Compound  Symmetry  Theory  Remark  Result
Ti4NiN2  Cmcm  r²SCAN  -  elastic constant C11 405 GPa; elastic constant C12 151 GPa; elastic constant C13 113 GPa; elastic constant C22 371 GPa; elastic constant C23 131 GPa; elastic constant C33 391 GPa
monoclinic NbInSr2O6  P21/c  r²SCAN  -  elastic constant C46 -2.1 GPa
orthorhombic AgLaSrS3  Cmcm  r2SCAN+rVV10  elastically unstable  elastic constant C44 -5.1 GPa; elastic constant C55 29.8 GPa; elastic constant C66 35.9 GPa
cubic CsBC3BrF9  P213  r²SCAN  -  elastic constant C11 14.6 GPa; elastic constant C12 5.3 GPa; elastic constant C44 3.5 GPa